Calculated properties

At the r²SCAN+rVV10 level, B4 magnesia shows a cell volume V of 46.81 Å³, a number of formula units Z of 2 and a volume per atom of 11.70 Å³. At the DFT (PBE) level, AlNiLiSi in No. 216 shows a volume of the unit cell of 193.0 Å³ and a number of atoms in the cell of 16. According to DFT (PBEsol), D023 hafnium trialuminide has a cell volume V of 268.6 Å³, a number of atoms in the cell of 16 and a volume per atom of 16.79 Å³. At the DFT (PBEsol) level, La2OCl in No. 166 shows a unit cell volume (hexagonal axes, 12 atoms) of 239.7 Å³. According to hybrid DFT (HSE06), ZnK2Cs2Sb2 in No. 166 has a volume of the unit cell (hexagonal axes, Z = 3) of 1015 Å³ and a volume per atom of 48.35 Å³. According to DFT (r2SCAN), Pt3MoSi5 in No. 156 has a volume of the conventional unit cell (9 atoms) of 146.3 Å³. At the hybrid DFT (HSE06) level, LiAgBiAsO6 in R3 shows a cell volume (hexagonal axes) of 399.4 Å³ and a number of atoms in the cell of 30. According to BLYP+D3, Al3AsSb2 in No. 156 has a unit cell volume of 342.0 Å³ and a number of formula units Z of 2. According to revPBE+D3, BaNaP3O9 in No. 19 has a unit-cell volume (Z = 4) of 791.8 Å³. According to DFT (LDA), Bi3Zn2Na3 in No. 63 has a volume of the unit cell of 827.2 Å³, a number of atoms in the cell of 32 and a volume per atom of 25.85 Å³. At the DFT (LDA) level, SnMgSeTe in No. 46 shows a unit cell volume of 413.8 Å³, a number of formula units Z of 4 and a volume per atom of 25.86 Å³. According to DFT (r2SCAN), PtIrMo2 in No. 25 has a volume of the conventional unit cell of 59.60 Å³ and a number of formula units Z of 1. According to DFT (PBEsol), Rh3Ni in P-6m2 has a conventional cell volume of 51.51 Å³ and a number of formula units Z of 1. At the r²SCAN+D3(BJ)-ATM level, Rb4K4SeS3 in Pm shows a unit cell volume (12 atoms) of 391.3 Å³. According to HSE03, SnHg2GeP4 in No. 82 has a unit cell volume (16 atoms) of 383.1 Å³. According to DFT (r2SCAN), Li4Ca3Cr2N6 in C2/m has a unit cell volume (30 atoms) of 345.3 Å³.